First-principles data

Task: estimate the r2SCAN meta-GGA result for Na₂CrZr₂Se₆ (C2/m, #12).
Answer: cell volume 538.6 Å³, number of atoms in the cell 22 and volume per atom 24.48 Å³

Task: estimate the DFT (PBE) result for α-Si₃N₄.
Answer: volume of the conventional unit cell (Z = 4) 301.8 Å³

Q: What does r2SCAN meta-GGA give for SrNiAl₄ (Cmcm, #63)?
A: The unit-cell volume (24 atoms) is 446.9 Å³ and the volume per atom is 18.62 Å³.

Task: estimate the PBEsol+D3 result for GaAlN2 (P4/mmm).
Answer: conventional cell volume (4 atoms) 35.51 Å³

Task: estimate the HISS result for ReCoGe (P6₃/mmc, #194).
Answer: unit cell volume (6 atoms) 74.58 Å³

Q: What does r2SCAN meta-GGA give for Bi₂MgO₆ (I4/m, #87)?
A: The conventional cell volume is 1143 Å³, the number of atoms in the cell is 72 and the volume per atom is 15.87 Å³.

Q: What does HSE12s give for CoAl3 (P63/mmc)?
A: The volume of the unit cell (8 atoms) is 107.9 Å³.

Task: estimate the DFT (PBEsol) result for Mo₂Pt₃Pd (Pmm2, #25).
Answer: unit-cell volume (Z = 1) 88.52 Å³